Ca3LaMnBi5 in P4/nmm, No. 129 was studied in r2SCAN, where its formation energy equals -0.71 eV per atom.
stannite copper cadmium germanium sulfide was studied in r2SCAN, where its formation energy equals -0.52 eV per atom.
Within OFR2, WTiO4 in I41md, No. 109 (remark: doubtful: it includes the strain energy of another functional's geometry) is found to have a formation energy of -2.51 eV per atom.
Within GAM, Ag12Al5Ga in P-62m, No. 189 is found to have a formation energy of 0.02 eV per atom.
Within PBEsol, VCrC in P21212 is found to have a formation energy of -0.38 eV per atom.
CsBiGeS4 in P21/c, No. 14 was studied in PBE0, where its formation energy equals -0.73 eV per atom.
Within HSE06, ordered PbHg1.5Zn0.5S3 in P3m1, No. 156 is found to have a formation energy of -0.34 eV per atom.
A random alloy of Hf0.952Co0.048S2 in P-3m1 was studied in r²SCAN+rVV10, where its formation energy equals -1.71 eV per atom.